DFT results

crystal & symmetry & theory & Fermi-level density of states g(EF) in the presence of SOC [per eV per atom] \\
\hline
Sn2PdRh2 & P4/mbm & r2SCAN & 0.39 \\
Pd4RhSr2Sb3 & P-4m2 & r2SCAN & 0.72 \\